| crystal | symmetry | case | method | result |
|---|---|---|---|---|
| Zr2Ge | - | (100) film, about 8 Å thick, with Si for the outermost Ge | DFT (PBEsol) | work function 3.57 eV |
| Cu2MgO4 | I4_1/a | point defect Li_Mg, Δμ from equilibrium with the host's decomposition products | r2SCAN with HSE06 band edges | formation energy with Fermi level in mid gap 1.72 eV |
| ZrTaGa | P4/nmm | - | r2SCAN meta-GGA | absorption of a small sphere in water (400 to 700 nm) 15 μm²/μm³; absorption of a small sphere in water (700 to 1350 nm) 5.5 μm²/μm³ |
| Sr2ScWO6 | R-3 | - | r2SCAN+U | nearest neighbours (W–O) 1.97 Å; nearest neighbours (Sc–O) 2.09 Å; nearest neighbours (Sr–O) 2.56 Å |